Calculated properties

potassium copper protactinium sulfide (KCuPaS4) (P2_1/m, No. 11) | r²SCAN | interband part of Im ε(ω) at a photon energy of 0.5 eV: 0.00 | interband part of Im ε(ω) at a photon energy of 0.75 eV: 0.48 | interband part of Im ε(ω) at a photon energy of 1 eV: 3.1 | interband part of Im ε(ω) at a photon energy of 1.25 eV: 2.8 | interband part of Im ε(ω) at a photon energy of 1.5 eV: 4.7 | interband part of Im ε(ω) at a photon energy of 2 eV: 11
La3NiPd2Sn3 intermetallic (P-62m, No. 189) | r²SCAN | interband part of Im ε(ω) at a photon energy of 3 eV: 15 | interband part of Im ε(ω) at a photon energy of 5 eV: 8.1
TiNbVZn (P4mm) | r²SCAN | interband part of Im ε(ω) at a photon energy of 3 eV: 23 | interband part of Im ε(ω) at a photon energy of 5 eV: 8.4
Nb2Co2Al intermetallic (P4/mbm, No. 127) | r²SCAN | interband part of Im ε(ω) at a photon energy of 0.5 eV: 80 | interband part of Im ε(ω) at a photon energy of 0.75 eV: 47 | interband part of Im ε(ω) at a photon energy of 1 eV: 34 | interband part of Im ε(ω) at a photon energy of 1.25 eV: 33 | interband part of Im ε(ω) at a photon energy of 1.5 eV: 36 | interband part of Im ε(ω) at a photon energy of 2 eV: 35
sodium palladium chloride (Na2PdCl5) (Cmcm, No. 63) | r²SCAN+rVV10 | interband part of Im ε(ω) at a photon energy of 0.5 eV: 0.00 | interband part of Im ε(ω) at a photon energy of 0.75 eV: 0.03 | interband part of Im ε(ω) at a photon energy of 1 eV: 0.16 | interband part of Im ε(ω) at a photon energy of 1.25 eV: 0.35 | interband part of Im ε(ω) at a photon energy of 1.5 eV: 0.52 | interband part of Im ε(ω) at a photon energy of 2 eV: 0.77
Sr2Pt3ZnGe4 (P-4m2) | r²SCAN | interband part of Im ε(ω) at a photon energy of 0.5 eV: 67 | interband part of Im ε(ω) at a photon energy of 0.75 eV: 37 | interband part of Im ε(ω) at a photon energy of 1 eV: 26 | interband part of Im ε(ω) at a photon energy of 1.25 eV: 18 | interband part of Im ε(ω) at a photon energy of 1.5 eV: 17 | interband part of Im ε(ω) at a photon energy of 2 eV: 13
La2Ni4Zn5 intermetallic (Fmmm, No. 69) | r²SCAN | interband part of Im ε(ω) at a photon energy of 0.5 eV: 97 | interband part of Im ε(ω) at a photon energy of 0.75 eV: 47 | interband part of Im ε(ω) at a photon energy of 1 eV: 39 | interband part of Im ε(ω) at a photon energy of 1.25 eV: 26 | interband part of Im ε(ω) at a photon energy of 1.5 eV: 22 | interband part of Im ε(ω) at a photon energy of 2 eV: 15
Zr2Co2Au intermetallic (P4/mbm, No. 127) | r²SCAN | interband part of Im ε(ω) at a photon energy of 0.5 eV: 64 | interband part of Im ε(ω) at a photon energy of 0.75 eV: 30 | interband part of Im ε(ω) at a photon energy of 1 eV: 30 | interband part of Im ε(ω) at a photon energy of 1.25 eV: 31 | interband part of Im ε(ω) at a photon energy of 1.5 eV: 26 | interband part of Im ε(ω) at a photon energy of 2 eV: 26
ordered Cr3Ga0.5Al0.5 (Pm-3, No. 200) | r²SCAN | interband part of Im ε(ω) at a photon energy of 3 eV: 19 | interband part of Im ε(ω) at a photon energy of 5 eV: 10
NbZnGa intermetallic (P4/nmm, No. 129) | r²SCAN | interband part of Im ε(ω) at a photon energy of 3 eV: 19 | interband part of Im ε(ω) at a photon energy of 5 eV: 13
La2Pd3Ga4Sn (P-4m2) | r²SCAN | interband part of Im ε(ω) at a photon energy of 0.5 eV: 62 | interband part of Im ε(ω) at a photon energy of 0.75 eV: 46 | interband part of Im ε(ω) at a photon energy of 1 eV: 29 | interband part of Im ε(ω) at a photon energy of 1.25 eV: 23 | interband part of Im ε(ω) at a photon energy of 1.5 eV: 18 | interband part of Im ε(ω) at a photon energy of 2 eV: 19
Mg2IrSn (P63/mmc) | r²SCAN | interband part of Im ε(ω) at a photon energy of 3 eV: 6.4 | interband part of Im ε(ω) at a photon energy of 5 eV: 8.4